orthorhombic Ge3SiO8 [Cmmm] was studied in r²SCAN+rVV10, where its unit cell volume equals 212.6 Å³ and its number of formula units Z equals 2.

Within r²SCAN, tetragonal Nb5Mo intermetallic [P4/mmm] is found to have a unit cell volume of 105.3 Å³ and a number of formula units Z of 1.

Within MACE-MPA-0 (machine-learned potential), monoclinic gold nickel sulfide (AuNiS2) [C2/c] is found to have a unit cell volume (16 atoms) of 281.9 Å³ and a volume per atom of 17.62 Å³.

Within HSE06, monoclinic Ba2FeCu3Ga10 intermetallic [Cm] is found to have a unit cell volume of 601.6 Å³, a number of atoms in the cell of 32 and a volume per atom of 18.80 Å³.

ε-TaN [P-62m] was studied in PBE, where its unit cell volume equals 69.29 Å³ and its number of formula units Z equals 3.

hexagonal MnNiGa was studied in r²SCAN, where its unit cell volume equals 77.82 Å³ and its number of formula units Z equals 2.

rhombohedral InGa2O4F [R-3m] was studied in r²SCAN+rVV10, where its unit cell volume (hexagonal axes) equals 276.0 Å³ and its number of formula units Z equals 3.

Within MS2, trigonal Mo2Zn intermetallic [P-3m1] is found to have a unit cell volume (Z = 1) of 44.70 Å³ and a volume per atom of 14.90 Å³.

BaAu2BiSb [P21/m] was studied in PET-OMat-S (machine-learned potential), where its unit cell volume equals 285.0 Å³ and its number of formula units Z equals 2.

Within r²SCAN, tetragonal Li2SrBi2 intermetallic [I4/mmm] is found to have a unit cell volume (10 atoms) of 275.8 Å³ and a volume per atom of 27.58 Å³.

Within LDA+U, hexagonal scandium oxide (Sc2O3) [P63/mmc] is found to have a unit cell volume (10 atoms) of 118.1 Å³.

Within PBEsol, cubic MgAg2Cu intermetallic [Fm-3m] is found to have a unit cell volume (Z = 4) of 249.0 Å³.

Within rigid-ion Morse (force field), monoclinic SnSiO4 [P2] is found to have a unit cell volume of 265.7 Å³ and a number of formula units Z of 3.

tetragonal HfSi3C4 [P-4m2] was studied in PBEsol, where its unit cell volume (Z = 1) equals 92.72 Å³.

Within r²SCAN, In3Ga3P2Sb3As [P1] is found to have a unit cell volume (Z = 1) of 331.7 Å³ and a volume per atom of 27.64 Å³.

Within r²SCAN+rVV10, K2HgSiS4 [C2] is found to have a unit cell volume of 402.4 Å³ and a number of formula units Z of 2.

YbBiO4 [P2/c] was studied in r²SCAN, where its unit cell volume (12 atoms) equals 152.3 Å³.

Within PBEsol, monoclinic Al4PSb3 [Cm] is found to have a unit cell volume of 428.5 Å³, a number of formula units Z of 2 and a volume per atom of 26.78 Å³.

Within PBEsol, tetragonal silver indium telluride (AgInTe2) [P-4m2] is found to have a unit cell volume (Z = 1) of 132.1 Å³.

Within r²SCAN, tetragonal hafnium germanide (HfGe2) [P4/nmm] is found to have a unit cell volume of 111.7 Å³ and a number of formula units Z of 2.

cubic rubidium tantalum bromide (Rb2TaBr6) [Fm-3m] was studied in SevenNet-l3i5 (machine-learned potential), where its unit cell volume equals 1298 Å³, its number of atoms in the cell equals 36 and its volume per atom equals 36.04 Å³.

Li4OBr2 [I4/mmm] was studied in PET-MAD-S 1.6 (machine-learned potential), where its unit cell volume (Z = 2) equals 211.1 Å³ and its volume per atom equals 15.08 Å³.

trigonal indium aluminum arsenide (In2AlAs3) [P3m1] was studied in PET-OMat-S (machine-learned potential), where its unit cell volume equals 165.0 Å³ and its number of atoms in the cell equals 6.

Within PET-OMat-S (machine-learned potential), Rh2CuGe [Fm-3m] is found to have a unit cell volume of 214.9 Å³ and a number of atoms in the cell of 16.

Within MACE-MPA-0+D3(BJ) (machine-learned potential), trigonal ordered MoS0.5SeTe0.5 [P3m1] is found to have a unit cell volume (6 atoms) of 123.3 Å³.

Within MACE-MPA-0+D3(BJ) (machine-learned potential), tetragonal Sr4PBiO [I4mm] is found to have a unit cell volume of 402.4 Å³ and a number of formula units Z of 2.

InGaSiF6 [P3m1] was studied in r²SCAN, where its unit cell volume equals 138.5 Å³, its number of formula units Z equals 1 and its volume per atom equals 15.39 Å³.

Within r²SCAN+U, BaCu8Mg2V6O26 [Pm] is found to have a unit cell volume of 529.8 Å³ and a number of atoms in the cell of 43.

trigonal Cd3SeTe2 [P-3m1] was studied in PET-OMat-S (machine-learned potential), where its unit cell volume (Z = 1) equals 162.6 Å³ and its volume per atom equals 27.10 Å³.

Within r²SCAN, hexagonal YGa3 intermetallic [P63/mmc] is found to have a unit cell volume of 153.6 Å³, a number of formula units Z of 2 and a volume per atom of 19.20 Å³.

Within PET-OMAD-S (machine-learned potential), monoclinic ordered Ga0.75Al0.25As0.875Sb0.125 [Cm] is found to have a unit cell volume of 750.5 Å³ and a number of atoms in the cell of 32.

tetragonal ordered In0.8Al0.2P0.8As0.2 [I-4m2] was studied in MACE-MPA-0 (machine-learned potential), where its unit cell volume equals 517.2 Å³, its number of atoms in the cell equals 20 and its volume per atom equals 25.86 Å³.